DFT results

[r²SCAN] La2ON in R-3m: density of states at the Fermi energy = 0.30 per eV per atom
[r²SCAN] Ti2NiC in Cmcm: density of states at the Fermi energy = 0.42 per eV per atom
[r²SCAN] LaYRh4Si4 in P4/mmm: density of states at the Fermi energy = 0.46 per eV per atom
[r²SCAN] ScMgZn10 in Pmmm: density of states at the Fermi energy = 0.28 per eV per atom